Computed values

HfPdZn11 [C2/m, #12]
functional: DFT (r2SCAN)
elastic modulus c11: 168 GPa
elastic modulus c12: 85.2 GPa
elastic modulus c13: 82.1 GPa
elastic modulus c22: 173 GPa
elastic modulus c23: 87.5 GPa
elastic modulus c33: 180 GPa

AlHO4Sr3 [I4/mcm, #140]
functional: DFT (r2SCAN)
Pugh's ratio B/G: 1.54
vl: 6.11 km/s
transverse speed of sound: 3.60 km/s
Debye-averaged speed of sound: 3.99 km/s
Debye characteristic temperature: 492 K
minimum lattice contribution to the thermal conductivity: 1.3 W/(m K)

AsIn3Se3 [Cm, #8], p-type carriers
functional: HSE06 + SOC
maximum power factor divided by relaxation time at 300 K: 14 ×10¹⁰ W/(m K² s)
maximum power factor divided by relaxation time at 600 K: 22 ×10¹⁰ W/(m K² s)
maximum power factor divided by relaxation time at 900 K: 26 ×10¹⁰ W/(m K² s)

Cs2Te2 [Pbam, #55]
functional: r2SCAN+rVV10
crystallographic density Dx: 4.94 g/cm^3
energy relative to competing phases: -43 meV per atom
cohesive energy of the solid: 2.74 eV per atom

Be3HgZn2Te6 [P3m1]
functional: PET-OMat-S+D3(BJ) (machine-learned potential)
remark: without LO-TO splitting
top zone-centre optical mode: 490 cm^-1

Mg14SnTe16 [Cm, #8]
functional: hybrid DFT (HSE06)
calculated VBM–CBM gap: 1.36 eV

HfO4Ti [P2/c, #13]
functional: DFT (r2SCAN)
linear strain along a (%) per 1% increase in volume: 0.13
relative change in lattice constant b (%) for a volume expansion of 1%: 0.75
percentage lattice strain Δc/c at 1% volume dilatation: 0.08

C2Cs2O4 [Pbam, #55]
functional: DFT (r2SCAN)
crystallographic density Dx: 3.92 g/cm^3
energy relative to competing phases: 31 meV per atom
cohesive energy of the solid: 5.16 eV per atom

CaSb2Zn [I4/mmm, #139]
functional: r2SCAN+rVV10
atomic volume: 25.3 Å³ per atom

AuCl3 [P21/c], -0.5% uniaxial strain along [100]
functional: GAM
calculated VBM–CBM gap: 1.35 eV

bcc molybdenum (110) on tetragonal Nb4O5 (100)
functional: r2SCAN+rVV10
work of separation W_sep: 3.83 J/m^2
d_min (film–substrate): 2.05 angstrom
contact potential across the interface: 0.55 eV

Ga2Ir2Na [P4/mbm, #127]
functional: DFT (r2SCAN)
σ_abs/V for a small spherical nanoparticle in water at λ = 400–700 nm: 20 μm²/μm³
σ_abs/V for a small spherical nanoparticle in water at λ = 700–1350 nm: 6.9 μm²/μm³

MgHgCd2S4 [I-42m]
functional: hybrid DFT (HSE06)
clamped-ion dielectric permittivity ε(∞): 5.17
refractive index: 2.27
optical anisotropy Δn: 0.011
normal-incidence reflectivity from ε∞: 0.151
electronic polarizability volume: 27.2 Å³ per formula unit

NaLiZn3O4 [Cm]
functional: hybrid DFT (HSE06)
calculated smallest direct gap: 3.13 eV
calculated energy gap including spin-orbit interaction: 3.12 eV

CaO8Te3 [C2/c, #15], at 600 K
functional: DFT (r2SCAN)
phonon frequency at which cumulative κ_lat reaches 50% of the total: 53 cm^-1
phonon frequency at which cumulative κ_lat reaches 90% of the total: 234 cm^-1

SSiTe [I2_12_12_1, #24]
functional: PET-OMAD-S (machine-learned potential)
bulk elastic modulus: 21 GPa